DFT results

YNi3B2 (P6/mmm) | r2SCAN+rVV10 | unit-cell volume (6 atoms): 65.70 Å³
AlGa3N4 (Cm) | PET-OMat-S (machine-learned potential) | unit-cell volume: 183.5 Å³ | number of formula units Z: 2 | volume per atom: 11.47 Å³
RbYTiO4 (I4mm) | MACE-MPA-0 (machine-learned potential) | unit-cell volume (14 atoms): 227.3 Å³
gadolinium orthotantalate (GdTaO4) (P2/c) | r2SCAN | unit-cell volume (12 atoms): 151.7 Å³
α-N (Pa-3) | PET-MAD-S 1.6+D3(BJ) (machine-learned potential) | unit-cell volume (8 atoms): 173.1 Å³ | volume per atom: 21.64 Å³
Hg2STe (P3m1) | PW91 | unit-cell volume (4 atoms): 127.4 Å³
Ta2N3 (Ia-3) | r2SCAN | unit-cell volume: 928.8 Å³ | number of atoms in the cell: 80
tungsten(VI) sulfide (WS3) (P4/nmm) | PBEsol | unit-cell volume: 233.6 Å³ | number of atoms in the cell: 8 | volume per atom: 29.20 Å³
Tl-1201 (TlSr2CuO5) (P4/mmm) | r2SCAN+rVV10 | unit-cell volume: 120.6 Å³ | number of formula units Z: 1
Mn3Ge (P63/mmc) | HSE06 (remark: doubtful) | unit-cell volume: 131.6 Å³ | number of atoms in the cell: 8
Ti5Co6Ni (Immm) | r2SCAN | unit-cell volume (24 atoms): 295.3 Å³ | volume per atom: 12.30 Å³
TaMo5N6 (C2/m) | PBE | unit-cell volume: 244.7 Å³ | number of formula units Z: 2
CuAl5 (P4/mmm) | SevenNet-l3i5 (machine-learned potential) | unit-cell volume (6 atoms): 92.81 Å³ | volume per atom: 15.47 Å³
Rh2Ge (P-62m) | rSCAN | unit-cell volume: 129.1 Å³ | number of atoms in the cell: 9 | volume per atom: 14.34 Å³
Zr3RhIn3Ge2 (P-62m) | PBEsol | unit-cell volume (Z = 1): 171.7 Å³ | volume per atom: 19.08 Å³
MoCo2Pt (I4/mmm) | EAM (force field) (remark: doubtful) | unit-cell volume (8 atoms): 104.8 Å³ | volume per atom: 13.10 Å³
rock salt strontium monoxide | revPBE+D3(BJ) | unit-cell volume (Z = 4): 136.8 Å³
MgB7 (Imma) | r2SCAN | unit-cell volume (64 atoms): 503.7 Å³ | volume per atom: 7.870 Å³
Sn2Si5C (Cm) | PET-OMAD-S (machine-learned potential) | unit-cell volume (16 atoms): 320.3 Å³
MgHfAs2 (R-3m) | PBE | unit-cell volume (hexagonal axes, Z = 3): 252.4 Å³
Ta2Ti2C3 (R3m) | r2SCAN+rVV10 | unit-cell volume (hexagonal axes, 21 atoms): 249.2 Å³ | volume per atom: 11.87 Å³
Hf2CoAl3 (Cmmm) | MACE-MPA-0 (machine-learned potential) | unit-cell volume (12 atoms): 199.8 Å³
BaMg3Al2Nb2O12 (I4mm) | PBEsol | unit-cell volume: 500.4 Å³ | number of atoms in the cell: 40 | volume per atom: 12.51 Å³
ZnSc2GeO6 (P-3m1) | rVV10 | unit-cell volume: 123.6 Å³ | number of atoms in the cell: 10 | volume per atom: 12.36 Å³
BiSbTe3 (Cm) | PBE+D3(BJ) | unit-cell volume (Z = 4): 632.3 Å³ | volume per atom: 31.62 Å³
Ruddlesden-Popper K3Zn2F7 | r2SCAN | unit-cell volume: 345.8 Å³ | number of atoms in the cell: 24
DyPaS4 (P2/m) | r2SCAN+rVV10 | unit-cell volume (6 atoms): 159.7 Å³
Li2FeF4 (Fdd2) | r2SCAN+U | unit-cell volume: 605.4 Å³ | number of atoms in the cell: 56
CsK2Lu3O6 (C2/m) | HSE06 | unit-cell volume: 778.1 Å³ | number of atoms in the cell: 48
CsSr2TaNb2O8S2 (P4/mmm) | PBE | unit-cell volume: 276.6 Å³ | number of formula units Z: 1 | volume per atom: 17.29 Å³
calcium hafnium oxide (CaHfO3) (R3c) | r2SCAN | unit-cell volume (hexagonal axes): 390.0 Å³ | number of atoms in the cell: 30
Sr2HfSnO6 (P4/mmm) | RPBE | unit-cell volume: 144.4 Å³ | number of atoms in the cell: 10